Computed values

1. Ca₃Ir gate on a-ZrO₂: r2SCAN meta-GGA (remark: a learned potential made the glass) Φm,vac (separated metal slab) 2.85 eV
2. crystalline V3ScN4 on amorphous HfO2 with 7 O/nm² between them: r2SCAN meta-GGA (remark: a learned potential made the glass) Φm,vac (separated metal slab) 5.046 eV
3. Al₃In gate on a-HfSiO₄: r2SCAN meta-GGA (remark: a learned potential made the glass) Φm,vac (separated metal slab) 4.134 eV, work of adhesion Wad for rigid separation 0.990 J/m2
4. crystalline Re₃Zn gate on a-Al₂O₃: r2SCAN meta-GGA (remark: a learned potential made the glass) Φm,vac (separated metal slab) 5.015 eV, work of adhesion Wad for rigid separation 1.518 J/m2
5. largely disordered ScTi on amorphous HfO2 with 7 O/nm² between them: r2SCAN meta-GGA (remark: a learned potential made the glass) Φm,vac (separated metal slab) 3.252 eV
6. Ni₃Au gate on a-HfO₂: r2SCAN meta-GGA (remark: a learned potential made the glass) Φm,vac (separated metal slab) 4.57 eV, work of adhesion Wad for rigid separation 1.22 J/m2
7. CrW gate on a-ZrO₂: r2SCAN meta-GGA (remark: a learned potential made the glass) Φm,vac (separated metal slab) 4.28 eV, work of adhesion Wad for rigid separation 3.16 J/m2
8. crystalline Pt3Hf on amorphous HfO2 with 7 O/nm² between them: r2SCAN meta-GGA (remark: a learned potential made the glass) Φm,vac (separated metal slab) 5.441 eV, work of adhesion Wad for rigid separation 3.897 J/m2
9. Ru₃Fe gate on a-Al₂O₃: r2SCAN meta-GGA (remark: a learned potential made the glass) Φm,vac (separated metal slab) 4.586 eV, work of adhesion Wad for rigid separation 1.558 J/m2
10. crystalline Pd₃Al gate on a-ZrO₂, interfacial oxygen 7 nm⁻²: r2SCAN meta-GGA (remark: a learned potential made the glass) Φm,vac (separated metal slab) 5.513 eV, work of adhesion Wad for rigid separation 3.840 J/m2
11. largely disordered NiSc gate on a-ZrO₂, interfacial oxygen 4.5 nm⁻²: r2SCAN meta-GGA (remark: a learned potential made the glass) Φm,vac (separated metal slab) 3.360 eV
12. crystalline Mo₃Re gate on a-HfSiO₄, interfacial oxygen 2 nm⁻²: r2SCAN meta-GGA (remark: a learned potential made the glass) Φm,vac (separated metal slab) 4.645 eV, work of adhesion Wad for rigid separation 2.315 J/m2
13. crystalline Ta₃Re gate on a-ZrO₂, interfacial oxygen 2 nm⁻²: r2SCAN meta-GGA (remark: a learned potential made the glass) Φm,vac (separated metal slab) 4.894 eV, work of adhesion Wad for rigid separation 3.706 J/m2